## SrThBr6 (Pmma), ultrathin sheet, 2-layer stack
r²SCAN+D3(BJ) results
cleaving energy: 0.23 J/m²

## Hf2ZrSnS8 (C2/m), ultrathin sheet, 3-layer stack
PET-MAD-S 1.6+D3(BJ) (machine-learned potential) results
cleaving energy: 0.35 J/m²

## WMoS2Te2 (P2/m), ultrathin sheet, 3-layer stack
HSE06+D3 results
cleaving energy: 0.39 J/m²

## AuInTe2 (Pccm), sheet, 4 layers
r²SCAN+rVV10 results
cleaving energy: 0.34 J/m²

## PtInF6 (C2/m), sheet, 2 layers
optB88-vdW results
cleaving energy: 0.47 J/m²

## HfZrS2Te2 (P2/m), sheet, 1 layer
rVV10 results
cleaving energy: 0.40 J/m²

## Bi2SSe2 (R3m), ultrathin sheet, 2-layer stack
rVV10 results
cleaving energy: 0.42 J/m²

## BaSeS (Cmcm), ultrathin sheet, 3-layer stack
rVV10 results
cleaving energy: 0.49 J/m²

## MnTa2S6 (C2/m), ultrathin sheet, thickness 1 layer
rVV10 results
cleaving energy: 0.43 J/m²

## Ge2Bi2S5 (P-3m1), ultrathin sheet, 2-layer stack
DFT (LDA) results
cleaving energy: 0.26 J/m²

## MnIrCl6 (C2), ultrathin sheet, thickness 1 layer
rev-vdW-DF2 results
cleaving energy: 0.22 J/m²

## InGaSTe (R3m), ultrathin sheet, 3-layer stack
r²SCAN+D3(BJ)-ATM+SOC results
cleaving energy: 0.27 J/m²

## NaTaOCl4 (C2/m), sheet, 2 layers
MACE-MPA-0+D3(BJ) (machine-learned potential) results
remark: doubtful: the cells may differ in a second way, such as a distortion that only some of them made, so their differences needn't come from the stated change
cleaving energy: 0.05 J/m²

## CoC4N2H4Cl2 (Cmmm), ultrathin sheet, 3-layer stack
rVV10 results
remark: doubtful
cleaving energy: 0.35 J/m²

## TaMo3S4Se4 (Pm), ultrathin sheet, thickness 1 layer
r²SCAN+D3(BJ) results
cleaving energy: 0.47 J/m²

## CoPtSe4 (P2/m), ultrathin sheet, thickness 1 layer
r²SCAN+rVV10 results
cleaving energy: 0.71 J/m²

## ZnS2C2O6F6 (R-3), sheet, 2 layers
MACE-MPA-0+D3(BJ) (machine-learned potential) results
cleaving energy: 0.13 J/m²

## 12H-CdI2 (P-3m1), ultrathin sheet, 3-layer stack
r²SCAN+D3(BJ) results
cleaving energy: 0.19 J/m²